Calculated properties

At the r2SCAN+U level, FeO (space group C2/c) shows a mean phonon frequency (Fe) of 198 cm-1 and a mean phonon frequency (O) of 376 cm-1.

At the DFT-PBEsol level, CrMoFe (space group Cmmm) shows a volume of 12.5 Å³ per atom.

Experiment gives Ta2Al (P42/mnm) a density of 12.774 g/cm³ (X-ray). According to DFT (r2SCAN), σ-Ta2Al has a shear modulus of 107 GPa, a Young's modulus of 268 GPa, a Poisson ratio of 0.26, a density of 12.7 g/cm³, a hydrostatic bulk modulus of 185 GPa and a universal anisotropy index of 0.07.

At the DFT (r2SCAN) level, MoPd9Ag2 (space group P4/mmm) shows an absorption of a small sphere in water (400 to 700 nm) of 12 μm²/μm³ and an absorption of a small sphere in water (700 to 1350 nm) of 3.2 μm²/μm³.

According to r2SCAN with HSE06 band edges, the O self-interstitial (O_i) in Y(SeO3)F (space group P2_1/m) (in the growth environment that most promotes this defect) has a formation energy with Fermi level at valence band top (charge +1) of 1.76 eV, a formation energy with Fermi level at valence band top (charge -1) of 4.27 eV and a formation energy with Fermi level at valence band top (charge -2) of 7.45 eV.

According to DFT (r2SCAN), Sc5Pd6Cu (space group Immm) has a states at the Fermi level per eV per atom of its element (Sc 3d) of 0.74, a states at the Fermi level per eV per atom of its element (Pd 4d) of 0.18 and a states at the Fermi level per eV per atom of its element (Cu 3d) of 0.12.

According to DFT-PBEsol, K2AuH5 (space group I4mm) has a static dielectric constant of 6.4.

At the r2SCAN+U level, MnTa2O6 (space group P4_2/mnm) shows a mean Bader basin volume (Mn) of 9.7 Å³, a mean Bader basin volume (Ta) of 9.0 Å³ and a mean Bader basin volume (O) of 13.1 Å³.